Computed values

| Formula | Symmetry | Theory | Volume of the unit cell [Å³] | Number of atoms in the cell |
|---|---|---|---|---|
| tetragonal MnAl3 | I4/mmm | r²SCAN | 115.0 | 8 |